First-principles data

ZrO2 (space group P21/c), Ru migration by the interstitial mechanism, monoclinic, charge +4, unpaired electrons: 2 | r²SCAN | barrier to migration in the [1 0 1] direction 2.93 eV | upper bound for the barrier height of long-range 3-D migration 3.06 eV